crystal & space group & case & functional & result \\
\hline
In$_{0.625}$Al$_{0.1875}$Ga$_{0.1875}$As/In$_{0.5625}$Al$_{0.4375}$As$_{0.5}$P$_{0.5}$ interface (substrate: InP(001)) & - & - & HSE06 with spin–orbit coupling & band offset CBM(In$_{0.5625}$Al$_{0.4375}$As$_{0.5}$P$_{0.5}$) − CBM(In$_{0.625}$Al$_{0.1875}$Ga$_{0.1875}$As) 0.521 eV; band offset VBM(In$_{0.625}$Al$_{0.1875}$Ga$_{0.1875}$As) − VBM(In$_{0.5625}$Al$_{0.4375}$As$_{0.5}$P$_{0.5}$) 0.298 eV; calculated E$_{g}$(In$_{0.625}$Al$_{0.1875}$Ga$_{0.1875}$As) 0.856 eV; calculated E$_{g}$(In$_{0.5625}$Al$_{0.4375}$As$_{0.5}$P$_{0.5}$) 1.67 eV \\
RbLaCdSe$_{3}$ & Cmcm, No. 63 & - & r2SCAN+rVV10 & energy offset between the first and second valence bands 0.00 eV \\
BiCuO$_{3}$ & R3c, No. 161 & - & r2SCAN meta-GGA & calculated direct band gap 0.56 eV \\
SrNiSi$_{2}$ & - & (11-20) film, about 10 Å thick (on the ordered crystal's own axes), with Ir for the outermost Ni & DFT (PBEsol) & calculated E$_{gap}$ 0.00 eV \\
U2Co3Si & P63/mmc & - & r2SCAN meta-GGA & magnetic moment per atom 0.00 μB per atom \\
(0001)-oriented Fe$_{3}$SnGe surface & R-3m, No. 166 & outermost layer a half-occupied layer of Sn, subsurface Fe$_{3}$Ge & r2SCAN meta-GGA & surface relaxation Δz of the outer Sn atoms (relative to the slab center, outward positive) 0.06 angstrom \\
Cs$_{5}$BiO & Immm, No. 71 & - & r2SCAN+rVV10 & electron density-of-states effective mass 0.20 m_0; N$_{c}$ at 300 K 2.3e+18 cm^-3; energy difference between the first and second conduction bands 1.36 eV; hole effective mass 0.88 m_0; m*$_{DOS}$,h 3.4 m_0; valence band effective density of states N$_{v}$ at 300 K 1.6e+20 cm^-3 \\
orthorhombic perovskite LaTmO$_{3}$ & - & - & r2SCAN meta-GGA & phononic thermal conductivity κ$_{ph}$ parallel to the crystallographic a axis at 300 K from the BTE at the r2SCAN level 2.77 W/mK; lattice contribution to the thermal conductivity along b at 300 K (Boltzmann transport, r2SCAN meta-GGA) 2.78 W/mK; c-axis lattice thermal conductivity at 300 K from the Boltzmann transport equation with r2SCAN 2.76 W/mK; phonon MFP at 50% of cumulative κ$_{L}$ at 300 K from the Boltzmann transport equation with r2SCAN 38.1 nm; average lattice thermal conductivity κ$_{L}$ at 300 K without isotope scattering (Boltzmann transport equation, r2SCAN) 2.77 W/mK; proportion of heat-carrying phonon scattering due to four-phonon interactions in an r2SCAN BTE calculation at 300 K 18.9 % \\